Simulation summary

r2SCAN+rVV10 predicts that BiIn4SnS8 (R3m) has a width of the hyperbolic region of 0.09 eV and a mean ε2 over 800–2500 nm (interband only, no Drude term) of 1.2.
r2SCAN predicts that Ho2BiO2 (I4/mmm) has a width of the hyperbolic region of 2.00 eV and a mean ε2 over 800–2500 nm (interband only, no Drude term) of 2.0.
r2SCAN gives Sc2ZrIr3 (Cmmm) a width of the hyperbolic region of 0.00 eV and a mean ε2 over 800–2500 nm (interband only, no Drude term) of 30.
r2SCAN+rVV10 gives AgGe4Te5 (I4/mmm) a width of the hyperbolic region of 0.00 eV and a mean ε2 over 800–2500 nm (interband only, no Drude term) of 58.
r2SCAN gives Mg3In2Sn (P4/mmm) a width of the hyperbolic region of 0.18 eV and a mean ε2 over 800–2500 nm (interband only, no Drude term) of 25.
r2SCAN predicts that Ba3Pd4Zn2 (C2/m) has a width of the hyperbolic region of 0.00 eV and a mean ε2 over 800–2500 nm (interband only, no Drude term) of 24.
r2SCAN predicts that Sr2Ag3AuAl4 (P-4m2) has a width of the hyperbolic region of 0.00 eV and a mean ε2 over 800–2500 nm (interband only, no Drude term) of 35.
r2SCAN predicts that Ba2ScPd4Sn3 (P-4m2) has a width of the hyperbolic region of 0.00 eV and a mean ε2 over 800–2500 nm (interband only, no Drude term) of 32.
r2SCAN gives Sr4AgZn (P4/mmm) a width of the hyperbolic region of 0.00 eV and a mean ε2 over 800–2500 nm (interband only, no Drude term) of 21.
r2SCAN predicts that La4Mg3Ir2 (P2/m) has a width of the hyperbolic region of 0.00 eV and a mean ε2 over 800–2500 nm (interband only, no Drude term) of 39.
r2SCAN gives Ba2Pd3InGa4 (P-4m2) a width of the hyperbolic region of 0.00 eV and a mean ε2 over 800–2500 nm (interband only, no Drude term) of 40.
r2SCAN gives Ca6Au5As (Immm) a width of the hyperbolic region of 0.00 eV and a mean ε2 over 800–2500 nm (interband only, no Drude term) of 26.
r2SCAN predicts that Y2Cu7Al12 (P-3) has a width of the hyperbolic region of 0.00 eV and a mean ε2 over 800–2500 nm (interband only, no Drude term) of 51.
r2SCAN gives Sc4SbN3 (P63/mmc) a width of the hyperbolic region of 0.00 eV and a mean ε2 over 800–2500 nm (interband only, no Drude term) of 29.
r2SCAN predicts that Ca2Ag5 (Ibam) has a width of the hyperbolic region of 0.00 eV and a mean ε2 over 800–2500 nm (interband only, no Drude term) of 43.
r2SCAN gives CaNi2In5 (Immm) a width of the hyperbolic region of 0.00 eV and a mean ε2 over 800–2500 nm (interband only, no Drude term) of 39.